First-principles data

NaCuCoSe2 (P3m1, No. 156); DFT (r2SCAN); cell volume V (5 atoms): 98.50 Å³; volume per atom: 19.70 Å³
PbSnSSe (P2/m, No. 10); HISS; cell volume V: 214.9 Å³; number of formula units Z: 2
Sn2ZrS6 (P-3m1, No. 164); r²SCAN+D3(BJ) (remark: doubtful); cell volume V: 205.6 Å³; number of atoms in the cell: 9; volume per atom: 22.84 Å³
lanthanum titanium trioxide (C2/m, No. 12); MACE-MPA-0 (machine-learned potential); cell volume V (20 atoms): 305.8 Å³; volume per atom: 15.29 Å³
HfWN2 (P3m1, No. 156); PET-OMat-S (machine-learned potential); cell volume V (Z = 1): 53.90 Å³
KAgO2 (Pmmm, No. 47); MACE-MPA-0 (machine-learned potential); cell volume V: 67.36 Å³; number of atoms in the cell: 4; volume per atom: 16.84 Å³
CoCuIn2 (P4/mmm, No. 123); SevenNet-l3i5 (machine-learned potential) (remark: not the ground state; doubtful: it relaxed to a cell whose proportions differ from the given one's by over 8%); cell volume V (Z = 1): 66.01 Å³; volume per atom: 16.50 Å³
Ag2InBi2 (P21/m); r²SCAN+rVV10; cell volume V (Z = 2): 249.3 Å³